| crystal | symmetry | case | method | mean U by linear response in r2SCAN [eV] | mean V to the ligands by linear response in r2SCAN [eV] |
|---|---|---|---|---|---|
| CrThS3 | #62 | element: Cr | r2SCAN+U+V | 6.44 | 0.46 |